{"formula": "YbIrGe", "sg": "Pnma", "xc": "r2SCAN", "hydrostatic bulk modulus [GPa]": 131}
{"formula": "monoclinic Na3BiHg2O6", "sg": "C2/m", "xc": "r2SCAN+SOC", "r2SCAN gap with the coupling [eV]": 0.51}